DFT results

With r²SCAN+rVV10, we obtain for BaYS2F (space group P4/mmm) an energy above the ground-state hull of 48 meV per atom, an atomization energy per atom of 5.72 eV atom⁻¹ and a calculated density of 4.18 g/cm3.
Calculations on KHClF (space group Ima2) with DFT (r2SCAN) yield an energy above the ground-state hull of 22 meV per atom, an atomization energy per atom of 3.28 eV atom⁻¹ and a calculated density of 2.02 g/cm3.
With DFT (r2SCAN), we obtain for LaAl$_{2}$CmO$_{6}$ (space group Imm2) an energy above the ground-state hull of 5 meV per atom, an atomization energy per atom of 6.73 eV atom⁻¹, a calculated density of 8.28 g/cm3, a total magnetization of 7 μB per formula unit and a SOC-corrected formation energy of -3.531 eV atom⁻¹.
Calculations on Cs$_{2}$RbInBi$_{2}$ (space group Ibam) with r²SCAN+rVV10 yield an energy above the ground-state hull of 0.0 meV per atom, an atomization energy per atom of 2.22 eV atom⁻¹, a calculated density of 5.31 g/cm3 and a SOC-corrected formation energy of -0.535 eV atom⁻¹.
With r²SCAN+rVV10, we obtain for 2H-MoSe$_{2}$ an energy above the ground-state hull of 0.0 meV per atom, an atomization energy per atom of 4.56 eV atom⁻¹ and a calculated density of 6.81 g/cm3. In the lab, it shows a cohesive energy of 4.55 eV per atom (heats of formation) and a density of 6.9 g/cm³ (hexagonal, 298 K).
Calculations on Fr$_{2}$(OH)Br (space group P2$_{1}$/m) with r²SCAN+rVV10 yield an energy above the ground-state hull of 24 meV per atom, a calculated density of 5.75 g/cm3 and a SOC-corrected formation energy of -1.621 eV atom⁻¹.
With DFT (r2SCAN), we obtain for SrCaSn$_{2}$O$_{6}$ (space group Pmc2$_{1}$) an energy above the ground-state hull of 11 meV per atom, an atomization energy per atom of 5.22 eV atom⁻¹, a calculated density of 5.96 g/cm3 and a SOC-corrected formation energy of -2.475 eV atom⁻¹.
Calculations on Rb$_{2}$PbMgF$_{6}$ (space group Fm-3m) with DFT (r2SCAN) yield an energy above the ground-state hull of 19 meV per atom, an atomization energy per atom of 4.24 eV atom⁻¹, a calculated density of 5.03 g/cm3 and a SOC-corrected formation energy of -3.069 eV atom⁻¹.
With r²SCAN+rVV10, we obtain for C18H12O14Y2 (space group P-1) an energy above the ground-state hull of 135 meV per atom, an atomization energy per atom of 5.67 eV atom⁻¹ and a calculated density of 2.14 g/cm3.
Calculations on AgBS4O14 (space group P21/c) with DFT (r2SCAN) yield an energy above the ground-state hull of 0.0 meV per atom, an atomization energy per atom of 4.36 eV atom⁻¹ and a calculated density of 2.69 g/cm3.
With r²SCAN+rVV10, we obtain for NaPb$_{2}$NpBr$_{8}$ (space group P2/m) an energy above the ground-state hull of 59 meV per atom, an atomization energy per atom of 3.43 eV atom⁻¹, a calculated density of 5.24 g/cm3 and a SOC-corrected formation energy of -1.350 eV atom⁻¹.
Calculations on Na$_{2}$Ga$_{2}$O$_{3}$ (space group C2/m) with DFT (r2SCAN) yield an energy above the ground-state hull of 17 meV per atom, an atomization energy per atom of 4.12 eV atom⁻¹ and a calculated density of 4.22 g/cm3.